Calculated properties

Crystal & Symmetry & Theory & Mean bond length between the Cu site and its 2 nearest neighbours [Å] \\
\hline
CuC$_2$N$_2$S$_2$ & C2/m & r2SCAN+rVV10 & 1.863 \\